Simulation summary

monoclinic Cl4 O1 Os1 Tl1 (space group C2/m)
functional: r2SCAN+rVV10
E_above_hull: 0.0 meV/atom
cohesive energy Ec: 3.71 eV per atom
D_calc: 5.96 g/cc
DFT+SOC formation energy: -0.967 eV per atom

monoclinic Ce1 Se6 U2 (space group C2/m)
functional: r2SCAN+rVV10
remark: One compound that might be among its lowest competing phases, Ce2U2Se9 (structure by analogy, space group Pmma, with 26 atoms in its primitive cell), went uncalculated, so the energy above the hull may be too low
E_above_hull: 99 meV/atom

Ca2LuNbO6 (space group P21/c)
functional: r2SCAN
E_above_hull: 0.0 meV/atom
cohesive energy Ec: 6.60 eV per atom
D_calc: 5.77 g/cc

Tl2PuSe3 (space group P21/m)
functional: r2SCAN+rVV10
E_above_hull: 23 meV/atom
cohesive energy Ec: 3.79 eV per atom
D_calc: 8.19 g/cc
DFT+SOC formation energy: -1.004 eV per atom

monoclinic Cr5 Ga1 S8 (space group Cm)
functional: r2SCAN
E_above_hull: 63 meV/atom
cohesive energy Ec: 4.08 eV per atom
D_calc: 3.76 g/cc

monoclinic Cl6 K2 Po1 (space group P2_1/c)
functional: r2SCAN+rVV10
E_above_hull: 0.0 meV/atom
cohesive energy Ec: 2.96 eV per atom
D_calc: 3.14 g/cc
DFT+SOC formation energy: -1.548 eV per atom

triclinic C24H38N6O4P2PdS4 (space group P-1)
functional: r2SCAN+rVV10
E_above_hull: 162 meV/atom
cohesive energy Ec: 4.52 eV per atom
D_calc: 1.60 g/cc

monoclinic B5 Ca1 La1 O10 (space group P2_1/c)
functional: r2SCAN
E_above_hull: 0.0 meV/atom
cohesive energy Ec: 6.82 eV per atom
D_calc: 3.86 g/cc

Fe(BF4)F (space group C2/c)
functional: r2SCAN+U
E_above_hull: 5 meV/atom
D_calc: 2.93 g/cc

orthorhombic In1 Pu1 S5 Sr2 (space group Cmc2_1)
functional: r2SCAN+rVV10
E_above_hull: 20 meV/atom
cohesive energy Ec: 4.76 eV per atom
D_calc: 5.22 g/cc
DFT+SOC formation energy: -1.905 eV per atom

orthorhombic Br7 P1 (space group Pnma)
functional: r2SCAN+rVV10
E_above_hull: 0.0 meV/atom
cohesive energy Ec: 2.01 eV per atom
D_calc: 3.82 g/cc

orthorhombic Lu2 O4 Pd1 (space group Cmce)
functional: r2SCAN
E_above_hull: 35 meV/atom
cohesive energy Ec: 6.34 eV per atom
D_calc: 9.83 g/cc